formula & space group & system & functional & remark & result \\
\hline
rhombohedral Ge2O3 & R-3c & - & HSE06 & - & computed least direct gap 3.50 eV; computed band gap with spin-orbit coupling 3.50 eV; density 3.72 g/cm³; energy above competing phases 74 meV/atom \\
Na2S & Pnma & - & HSE06 & - & computed least direct gap 3.23 eV; computed band gap with spin-orbit coupling 3.22 eV \\
monoclinic Ta2LaO5N & P2_1 & - & HSE06 & - & computed least direct gap 3.78 eV; computed band gap with spin-orbit coupling 3.63 eV; computed least direct gap with spin-orbit coupling 3.76 eV \\
rhombohedral K3MnRh3S8 (potassium manganese rhodium sulfide) & R-3m & - & HSE06 & - & computed least direct gap 1.33 eV \\
cubic BaSr3O4 (barium strontium oxide) & Pm-3m & - & HSE06 & - & computed least direct gap 3.91 eV; computed band gap with spin-orbit coupling 3.79 eV; density 5.29 g/cm³; energy above competing phases 40 meV/atom \\
monoclinic Na3ZrF7 (sodium zirconium fluoride) & Cm & - & HSE06 & - & computed least direct gap 8.67 eV; computed band gap with spin-orbit coupling 8.59 eV \\
orthorhombic Ba2HgS5 (barium mercury sulfide) & Pnma & - & revPBE+D3 & - & computed least direct gap 1.68 eV \\
tetragonal Sr4YBiSe4 (strontium yttrium bismuth selenide) & I4/m & - & r2SCANh & - & computed least direct gap 1.87 eV; computed band gap with spin-orbit coupling 1.33 eV; density 5.15 g/cm³; energy above competing phases 60 meV/atom \\
monoclinic VRbP2O7 & P2_1/c & - & HSE06 & - & computed least direct gap 3.20 eV \\
Ce3ZnAlS7 & P63 & - & HSE06 & - & computed least direct gap 3.34 eV \\
rhombohedral CaHfB2O6 & R-3 & - & r2SCANh & - & computed least direct gap 6.70 eV; density 4.99 g/cm³; energy above competing phases -1 meV/atom \\
orthorhombic MnZn4Se4S & Imm2 & - & HSE06 & - & computed least direct gap 2.69 eV \\
trigonal InCrUO6 (indium chromium uranium oxide) & P-31c & - & HSE06 & - & computed least direct gap 2.86 eV; computed band gap with spin-orbit coupling 2.69 eV \\
NaCoNp2O8 & Cmmm & - & HSE06 & - & computed least direct gap 2.36 eV \\
cubic perovskite NiAgF3 & Pm-3m & - & r2SCAN+U & - & computed least direct gap 2.70 eV \\
Ca5Si2As6 & Pbam & - & r2SCAN & - & computed least direct gap 0.51 eV \\
palmierite-type Sr3P2O8 & - & - & HSE06 & - & computed least direct gap 7.61 eV \\
BaSrAuN & Cmcm & - & GW (G₀W₀@HSE06) & - & computed least direct gap 0.34 eV; quasiparticle weight at valence top 0.71; quasiparticle weight at conduction bottom 0.75; computed least direct gap with spin-orbit coupling 0.35 eV \\
RbMoSbO6 & P41 & - & HSE06 & - & computed least direct gap 3.80 eV \\
NiErO3 perovskite & P2_1/c & - & r2SCAN+U & 4f levels left out & computed least direct gap 0.53 eV \\
BaBi6O4(AsO4)4 & P-1 & - & HSE06 & - & computed least direct gap 4.71 eV; computed band gap with spin-orbit coupling 4.16 eV; computed least direct gap with spin-orbit coupling 4.19 eV \\
monoclinic C6H15ClN2O & P2_1 & - & HSE06 & - & computed least direct gap 6.02 eV; computed band gap with spin-orbit coupling 6.01 eV \\
CmHI2 & R3m & - & HSE06 & - & computed least direct gap 3.76 eV; computed band gap with spin-orbit coupling 3.30 eV \\
tetragonal PmP2O6Br & P4_32_12 & - & r2SCAN+rVV10 & 4f levels left out & computed least direct gap 5.59 eV \\
triclinic C24H30Cd2N2O10 & P-1 & - & HSE06 & - & computed least direct gap 5.34 eV; computed band gap with spin-orbit coupling 5.33 eV \\
SF4 & Fdd2 & - & HSE06 & - & computed least direct gap 6.44 eV \\
orthorhombic Cs3RbCl4 (cesium rubidium chloride) & Cmmm & - & HSE06 & - & computed least direct gap 6.24 eV; computed band gap with spin-orbit coupling 6.13 eV \\
Cu3Sb0.5As0.5S4 & I-42m & random alloy & HSE06 & - & computed least direct gap 0.63 eV; computed gap bowing 0.01 eV \\
K2SrF4 & I-42d & - & HSE06 & - & computed least direct gap 8.87 eV; computed band gap with spin-orbit coupling 8.85 eV \\
C12H11ClO4S & P-1 & - & HSE06 & - & computed least direct gap 4.41 eV; computed band gap with spin-orbit coupling 4.31 eV \\
trigonal Rb2MgNiH6 (rubidium magnesium nickel hydride) & P-3m1 & - & r2SCAN & - & computed least direct gap 1.55 eV \\
TlCuPuSe3 & Cmcm & - & HSE06 & - & computed least direct gap 1.14 eV \\